Task: estimate the r2SCAN meta-GGA result for Ti4Co2AgIn4 (space group P2/m).
Answer: E above hull 36 meV/atom, cohesive energy per atom 3.95 eV/atom, DOS at E<sub>F</sub> 0.51 per eV per atom, bare Sommerfeld coefficient 13.2 mJ/(mol K²) and mass density 7.52 g/cc

Task: estimate the r2SCAN meta-GGA result for VFeP (space group Pnma).
Answer: E above hull 0.0 meV/atom, cohesive energy per atom 4.95 eV/atom, DOS at E<sub>F</sub> 0.24 per eV per atom, bare Sommerfeld coefficient 1.65 mJ/(mol K²) and mass density 6.77 g/cc

Q: What does r2SCAN meta-GGA give for PtMg<sub>3</sub>Sr (space group P2<sub>1</sub>/m)?
A: The E above hull is 83 meV/atom, the cohesive energy per atom is 2.97 eV/atom, the DOS at E<sub>F</sub> is 0.43 per eV per atom, the bare Sommerfeld coefficient is 5.10 mJ/(mol K²), the mass density is 4.78 g/cc and the ΔH<sub>f</sub> (incl. SOC) is -0.429 eV/atom.

Task: estimate the r2SCAN meta-GGA result for Hg<sub>2</sub>Fr<sub>2</sub>F<sub>7</sub> (space group C2/m).
Answer: E above hull 19 meV/atom, DOS at E<sub>F</sub> 0.29 per eV per atom, bare Sommerfeld coefficient 7.5 mJ/(mol K²), mass density 7.15 g/cc and ΔH<sub>f</sub> (incl. SOC) -2.010 eV/atom

Q: What does r2SCAN meta-GGA give for Al<sub>2</sub>Zn<sub>15</sub>Ba<sub>2</sub> (space group R-3m)?
A: The E above hull is 62 meV/atom, the cohesive energy per atom is 1.93 eV/atom, the DOS at E<sub>F</sub> is 0.19 per eV per atom, the bare Sommerfeld coefficient is 8.4 mJ/(mol K²) and the mass density is 6.53 g/cc.

Q: What does r2SCAN+rVV10 give for HfZrBiSb (space group P-3m1)?
A: The E above hull is 72 meV/atom, the cohesive energy per atom is 5.01 eV/atom, the DOS at E<sub>F</sub> is 0.35 per eV per atom, the bare Sommerfeld coefficient is 3.32 mJ/(mol K²), the mass density is 9.92 g/cc and the ΔH<sub>f</sub> (incl. SOC) is -0.502 eV/atom.

Task: estimate the r2SCAN meta-GGA result for Al<sub>2</sub>Au<sub>2</sub>Mg<sub>2</sub>Ca (space group R-3m).
Answer: E above hull 27 meV/atom, cohesive energy per atom 3.34 eV/atom, DOS at E<sub>F</sub> 0.37 per eV per atom, bare Sommerfeld coefficient 6.09 mJ/(mol K²), mass density 6.16 g/cc and ΔH<sub>f</sub> (incl. SOC) -0.579 eV/atom

Q: What does r2SCAN meta-GGA give for GaCu<sub>3</sub>Mg<sub>2</sub> (space group P6<sub>3</sub>/mmc)?
A: The E above hull is 0.0 meV/atom, the cohesive energy per atom is 3.23 eV/atom, the DOS at E<sub>F</sub> is 0.25 per eV per atom, the bare Sommerfeld coefficient is 3.54 mJ/(mol K²) and the mass density is 5.90 g/cc.

Q: What does r2SCAN meta-GGA give for Pt<sub>3</sub>Ca<sub>2</sub> (space group Cmce)?
A: The E above hull is 8 meV/atom, the cohesive energy per atom is 5.24 eV/atom, the DOS at E<sub>F</sub> is 0.26 per eV per atom, the bare Sommerfeld coefficient is 3.10 mJ/(mol K²), the mass density is 10.5 g/cc and the ΔH<sub>f</sub> (incl. SOC) is -0.963 eV/atom.

Q: What does r2SCAN meta-GGA give for Sr3In2GeSi (space group Imm2)?
A: The E above hull is 53 meV/atom, the cohesive energy per atom is 3.25 eV/atom, the DOS at E<sub>F</sub> is 0.26 per eV per atom, the bare Sommerfeld coefficient is 4.27 mJ/(mol K²) and the mass density is 4.63 g/cc.

Task: estimate the r2SCAN meta-GGA result for RuGa6 (space group Cmcm).
Answer: E above hull 119 meV/atom, cohesive energy per atom 3.44 eV/atom, DOS at E<sub>F</sub> 0.21 per eV per atom, bare Sommerfeld coefficient 3.43 mJ/(mol K²) and mass density 7.66 g/cc

Q: What does r2SCAN meta-GGA give for Mg2ZrAl (space group P4/mmm)?
A: The E above hull is 53 meV/atom, the cohesive energy per atom is 3.39 eV/atom, the DOS at E<sub>F</sub> is 0.40 per eV per atom, the bare Sommerfeld coefficient is 3.80 mJ/(mol K²) and the mass density is 3.47 g/cc.

Q: What does r2SCAN meta-GGA give for In<sub>2</sub>RuCa<sub>8</sub> (space group C2/m)?
A: The E above hull is 67 meV/atom, the cohesive energy per atom is 2.74 eV/atom, the DOS at E<sub>F</sub> is 0.51 per eV per atom, the bare Sommerfeld coefficient is 13.3 mJ/(mol K²) and the mass density is 3.15 g/cc.

Task: estimate the r2SCAN meta-GGA result for WRuPt4 (space group C2/m).
Answer: E above hull 39 meV/atom, cohesive energy per atom 6.36 eV/atom, DOS at E<sub>F</sub> 0.84 per eV per atom, bare Sommerfeld coefficient 11.94 mJ/(mol K²), mass density 19.77 g/cc and cohesion energy calculated with SO coupling 5.91 eV/atom

Task: estimate the r2SCAN meta-GGA result for Sr2CuGeSi2 (space group Fmmm).
Answer: E above hull 0.0 meV/atom, cohesive energy per atom 4.02 eV/atom, DOS at E<sub>F</sub> 0.12 per eV per atom, bare Sommerfeld coefficient 1.74 mJ/(mol K²) and mass density 4.42 g/cc

Task: estimate the r2SCAN meta-GGA result for HfGaGe (space group Cmcm).
Answer: E above hull 19 meV/atom, cohesive energy per atom 4.85 eV/atom, DOS at E<sub>F</sub> 0.36 per eV per atom, bare Sommerfeld coefficient 2.52 mJ/(mol K²), mass density 10.06 g/cc and ΔH<sub>f</sub> (incl. SOC) -0.490 eV/atom